Compound; Symmetry; Case; Functional; Remark; Result
N₂PSZr₄; P6̄m2; -; r2SCAN; -; "C11 294 GPa; C12 116 GPa; C13 129 GPa; C33 334 GPa; C44 142 GPa"
BrK₈O₄; C2/m; -; r²SCAN+rVV10; -; magnetic moment per atom 0.08 Bohr magnetons per atom
MgMn₂Te₄; I4₁/amd; neutral vacant Mg site, 28-site supercell, all Δμ = 0 relative to the elemental phases; PBEsol; -; ΔEf 1.27 eV
Co₂HfPd; P4/mmm; -; r2SCAN; -; "modulus of the Hf atomic spin moment with SO coupling 0.28 μ_B; modulus of the Co atomic spin moment with SO coupling 1.34 μ_B; net μ_spin (SOC) 1.86 μB per formula unit"
double perovskite Ba₂InO₆Sb; -; evaluated at temperature T = 300 K; r2SCAN; -; "frequency below which phonons contribute 50% of κL 84 cm⁻¹; frequency below which phonons contribute 90% of κL 236 cm⁻¹"
MgO₁₆Si₂Ti₃V₂; C2/m; -; PBEsol; -; magnetic moment per atom 0.00 Bohr magnetons per atom
As₄Ga₄SZn; R3m; C substituting for As, 3a site (0, 0, 0.75), most favorable growth conditions for the defect; r²SCAN with HSE06 band edges; -; formation energy (EF = Eg/2) 0.98 eV
Si2N2O; Cmc21; O on N's site; HSE06; some electrons of O_N(-3) may be the host's own; μ_spin(q = -3) 0 μ_B